First-principles data

Within r2SCAN+rVV10, the potassium cerium copper telluride KCeCuTe3 (Cmcm) is found to have an average QTAIM atomic volume of K of 21.9 Å^3, an average QTAIM atomic volume of Ce of 20.7 Å^3, an average QTAIM atomic volume of Cu of 16.5 Å^3 and an average QTAIM atomic volume of Te of 43.7 Å^3.